According to r2SCAN+rVV10, monoclinic La6Ge2SiTe3 (No. 12) has a wavelength (dip in reflectance) of 620 nm and a reflectance (dip in reflectance) of 29 %.

At the r2SCAN+rVV10 level, orthorhombic Ag2AsSe2S (No. 36) shows a wavelength (dip in reflectance) of 700 nm and a reflectance (dip in reflectance) of 18 %.

According to r2SCAN meta-GGA, orthorhombic TiPd2Zn (No. 59) has a wavelength (dip in reflectance) of 440 nm and a reflectance (dip in reflectance) of 47 %.

According to r2SCAN meta-GGA, orthorhombic Sc3IrC4 (No. 71) has a wavelength (dip in reflectance) of 650 nm and a reflectance (dip in reflectance) of 37 %.

At the r2SCAN meta-GGA level, tetragonal NiCuSn (No. 131) shows a wavelength (dip in reflectance) of 580 nm and a reflectance (dip in reflectance) of 42 %.

According to r2SCAN meta-GGA, Ti5NbNi4 (P4/mmm) has a wavelength (dip in reflectance) of 540 nm and a reflectance (dip in reflectance) of 46 %.

According to r2SCAN+rVV10, rhombohedral MgSn4Te5 (No. 166) has a wavelength (dip in reflectance) of 520 nm and a reflectance (dip in reflectance) of 61 %.

At the r2SCAN meta-GGA level, TaCr4Al (F-43m) shows a wavelength (dip in reflectance) of 570 nm and a reflectance (dip in reflectance) of 62 %.

According to r2SCAN meta-GGA, TiCuZn2 (F-43m) has a wavelength (dip in reflectance) of 420 nm and a reflectance (dip in reflectance) of 35 %.

At the r2SCAN meta-GGA level, Ti2Ir3Al2 (R-3m) shows a wavelength (dip in reflectance) of 510 nm and a reflectance (dip in reflectance) of 46 %.

According to r2SCAN meta-GGA, cubic ZrNiCuAl (No. 216) has a wavelength (dip in reflectance) of 530 nm and a reflectance (dip in reflectance) of 39 %.

At the r2SCAN meta-GGA level, Sc3Ni6Ga2 (Im-3m) shows a wavelength (dip in reflectance) of 490 nm and a reflectance (dip in reflectance) of 57 %.

At the r2SCAN meta-GGA level, monoclinic Pr2Co6Al19 (No. 12) shows a wavelength (dip in reflectance) of 460 nm and a reflectance (dip in reflectance) of 50 %.

At the r2SCAN meta-GGA level, tetragonal Co2NiCuN (No. 123) shows a wavelength (dip in reflectance) of 420 nm and a reflectance (dip in reflectance) of 37 %.

At the r2SCAN meta-GGA level, hexagonal YZnGa (No. 194) shows a wavelength (dip in reflectance) of 440 nm and a reflectance (dip in reflectance) of 38 %.

According to r2SCAN meta-GGA, tetragonal BaTaRuAs2 (No. 119) has a wavelength (dip in reflectance) of 650 nm and a reflectance (dip in reflectance) of 35 %.